With r2SCAN meta-GGA, we obtain for LaPt<sub>2</sub>InSi in P4/nmm a unscreened plasma energy of free electrons of 4.89 eV, a least unscreened plasma energy over polarisations of 4.17 eV, a lowest plasmon of 13.84 eV, a sunlight absorbed by an opaque piece of 41 %, a daylight through a 10 nm film of 37 % and a width of hyperbolic range of 0.00 eV.
Calculations on alpha-trizinc divanadate with r2SCAN meta-GGA yield an electron mass (along c) of 2.6 m_e and an electron mass (along a) of 2.8 m_e.
Calculations on ZnBeS<sub>2</sub> in Cm (at T = 300 K) with r2SCAN meta-GGA yield a median free path (heat carriers) of 210 nm, a median speed (heat carriers) of 3.4 km/s and a median lifetime (heat carriers) of 58 ps.
Calculations on Zn<sub>2</sub>NiF<sub>6</sub> in C2/m with r2SCAN+U yield an energy above hull of 105 meV/atom and a density of 4.66 g/cm³.
Calculations on Ir<sub>2</sub>VO<sub>7</sub> in C2/c with r2SCAN+rVV10 yield a largest atomic moment of 0.84 μB, a magnetisation of 0.12 T, a size of the spin polarisation at Fermi level of 18 % and a lead of parallel spins over the best other order of 14 meV per magnetic atom.
With HSE06 hybrid DFT, we obtain for Rb<sub>4</sub>HClBr<sub>2</sub> in P2/m a shortest distance from Cl to its first shell of neighbours of 3.305 Å and a longest distance from Cl to its first shell of neighbours of 3.307 Å.
Calculations on C<sub>26</sub>H<sub>36</sub>Al<sub>2</sub>Cl<sub>6</sub>N<sub>2</sub> in P-1 with r2SCAN+rVV10 yield a computed least direct gap of 1.15 eV.
Calculations on the point defect v<sub>Sn</sub> in wurtz-kesterite Li<sub>2</sub>ZnSnSe<sub>4</sub> (defect formation energy minimized over growth conditions) with r2SCAN with HSE06 band edges yield a formation energy with Fermi level in mid gap of 2.15 eV.
Calculations on Sr vacancy in SrCa5O6 in C2/m (in the growth that favours it most) with r2SCAN with HSE06 band edges yield a formation energy with Fermi level at valence band top (charge +2) of 3.64 eV, a formation energy with Fermi level at valence band top (charge +1) of 3.73 eV, a formation energy with Fermi level at valence band top (charge -1) of 4.12 eV and a formation energy with Fermi level at valence band top (charge -2) of 5.50 eV.
Calculations on Ge<sub>3</sub>Te<sub>2</sub>Se in Pmmn with r2SCAN + SOC (remark: The undoped crystal's own electrons and holes change the coefficient by 10 μV/K or more up to 10¹⁹ per cm³ at 600 K and up to 10²⁰ at 900 K, and the second set's often at heavier doping and lower temperature too. Those values hang on the gap, and on giving electrons and holes the same relaxation time. r2SCAN usually makes a gap too narrow. HSE06 gives these bands a gap of 0.44 eV) yield a undoped conductivity over relaxation time (c, 300 K) of 0.017 ×10¹⁸ per Ω m s, a undoped conductivity over relaxation time (c, 600 K) of 0.56 ×10¹⁸ per Ω m s and a undoped conductivity over relaxation time (c, 900 K) of 2.9 ×10¹⁸ per Ω m s.
With r2SCAN+U, we obtain for La<sub>3</sub>Ti<sub>3</sub>O<sub>8</sub>Se<sub>2</sub> in P2<sub>1</sub>/m a nearest neighbours (Ti–O) of 1.78 Å, a nearest neighbours (La–O) of 2.36 Å, a nearest neighbours (Ti–Se) of 3.03 Å and a nearest neighbours (La–Se) of 3.06 Å.
With r2SCAN+U, we obtain for SrCrF<sub>5</sub> in C2/c a mean spins with what they induce (Cr) of 3 μB.
Calculations on C14H14N4O2 in P21/c with r2SCAN+rVV10 yield an electrons per atom (filled shells, N 2p) of 3.7 and a band centre from the valence band top (filled shells, N 2p) of -4.31 eV.
Calculations on Sr<sub>3</sub>P<sub>2</sub> (tristrontium diphosphide) in Ia-3 (at T = 300 K) with r2SCAN+rVV10 yield a lattice thermal conductivity of 2.7 W/(m K), an isotopically pure lattice thermal conductivity of 3.0 W/(m K), a lattice thermal conductivity in 100 nm grains of 1.7 W/(m K), a lattice thermal diffusivity of 2.5 mm²/s, an isochoric heat capacity of 1.10 MJ/(m³ K) and a heat capacity weighted anharmonic linewidth percent of frequency of 1.3.
Calculations on CdPd(CN)6 in Fm-3m with r2SCAN meta-GGA yield a quadrupole coupling size (N) of 3.05 MHz and a highest NQR line (N) of 2.29 MHz.
With r2SCAN+U, we obtain for Mn8PoO16 in P-1 a plasma frequency of 0.78 eV, a rms Fermi velocity of 1.35 ×10⁵ m/s, a resistivity times mean free path of 119 ×10⁻¹⁶ Ω m², a lowest plasma frequency of 0.61 eV, a highest plasma frequency of 0.93 eV and a resistivity times mean free path along best axis of 91.2 ×10⁻¹⁶ Ω m².